Calculated properties

DFT (r2SCAN) run on Zr₂Sc₆Mg₃Te₁₄Se₂ in R3m finished: unit cell volume (hexagonal axes) = 2538 Å³, number of atoms in the cell = 81, volume per atom = 31.33 Å³
rVV10 run on GaPd₂AgSr in I4̄m2 finished: volume of the conventional unit cell (Z = 2) = 219.6 Å³
optPBE-vdW run on Al₃NiIrRu in P3m1 finished: unit cell volume (Z = 1) = 79.54 Å³, volume per atom = 13.26 Å³
r²SCAN+U run on yttrium tungstate in C2/c finished: conventional cell volume = 916.6 Å³, number of atoms in the cell = 68, volume per atom = 13.48 Å³
MACE-MPA-0 (machine-learned potential) run on yttrium orthotantalate in P4̄m2 finished: unit-cell volume (Z = 1) = 70.07 Å³
DFT (r2SCAN) run on ZnAg₁₄Sb in Amm2 finished: conventional cell volume = 564.2 Å³, number of formula units Z = 2
PBE+D3 run on cubic titanium(II) hydride finished: unit cell volume = 82.68 Å³, number of atoms in the cell = 12
r²SCAN+U run on TiGdO₃ in Pnma finished: cell volume V = 237.2 Å³, number of formula units Z = 4
MACE-MPA-0 (machine-learned potential) run on MoB2 in P63/mmc finished: unit-cell volume (Z = 4) = 111.3 Å³
DFT (r2SCAN) run on Al₂ScN₃ in Imm2 finished: cell volume (Z = 2) = 140.1 Å³, volume per atom = 11.68 Å³
DFT (r2SCAN) run on PtBaN in P4₂/mmc finished: unit cell volume = 126.1 Å³, number of atoms in the cell = 6
vdW-DF3-opt1 run on Ru₃Mo in P6₃/mmc finished: cell volume = 111.2 Å³, number of formula units Z = 2
DFT (r2SCAN) run on Li₂Ge₃Te₂O₁₃ in P3̄ finished: cell volume (20 atoms) = 229.6 Å³, volume per atom = 11.48 Å³
DFT (r2SCAN) run on Ta₂Li₄O₇ in P4mm finished: volume of the conventional unit cell = 149.8 Å³, number of atoms in the cell = 13
PET-OMat-S (machine-learned potential) run on Ni₃Rh₄Ge in I4/mmm finished: cell volume = 206.2 Å³, number of atoms in the cell = 16
HISS run on AlGa₄P₅ in I4̄ finished: unit-cell volume (20 atoms) = 401.5 Å³
DFT (r2SCAN) run on NiY in Cmcm finished: cell volume (Z = 4) = 161.0 Å³, volume per atom = 20.13 Å³
DFT (r2SCAN) run on Zn₅Ba in Cmcm finished: conventional cell volume = 471.4 Å³, number of formula units Z = 4
DFT (r2SCAN) run on GaRhTh in P6̄2m finished: unit cell volume (Z = 3) = 182.9 Å³
DFT (r2SCAN) run on tricopper germanide in P6₃/mmc finished: cell volume (8 atoms) = 106.2 Å³
MACE-MPA-0 (machine-learned potential) run on Ru₃B₂ in Imma finished: conventional cell volume (Z = 4) = 229.4 Å³
DFT-PBEsol run on ZnCdHg4S2Se4 in Cm finished: unit cell volume = 634.3 Å³, number of atoms in the cell = 24
vdW-DF2 run on AlB2-type YB2 in P6/mmm finished: volume of the conventional unit cell (Z = 1) = 37.62 Å³
DFT-PBEsol run on HfSnO₄ in Cmmm finished: volume of the unit cell = 147.7 Å³, number of formula units Z = 2, volume per atom = 12.31 Å³
DFT (r2SCAN) run on Al₆TaTi in Cmmm finished: volume of the unit cell = 250.1 Å³, number of atoms in the cell = 16
HSE06+D3 run on PbMgB₂O₆ in R3̄ finished: unit cell volume (hexagonal axes) = 296.4 Å³, number of atoms in the cell = 30
DFT-PBEsol run on rosiaite-type lead metaantimonate finished: unit-cell volume = 132.2 Å³, number of formula units Z = 1
DFT (r2SCAN) run on In₅Ag₂La₄ in P2/m finished: cell volume V (11 atoms) = 308.1 Å³
DFT (r2SCAN) run on orthorhombic barium diiodide finished: unit-cell volume (Z = 4) = 518.6 Å³, volume per atom = 43.22 Å³
PET-OMAD-S (machine-learned potential) run on CdHgZn3Se5 in Cm finished: volume of the unit cell = 494.2 Å³, number of formula units Z = 2, volume per atom = 24.71 Å³
DFT-PBEsol run on AlZn₃Li₂ in R3̄m finished: cell volume (hexagonal axes) = 280.8 Å³, number of atoms in the cell = 18
DFT (r2SCAN) run on Ca3Sb2 in Pnma finished: volume of the conventional unit cell (Z = 4) = 650.6 Å³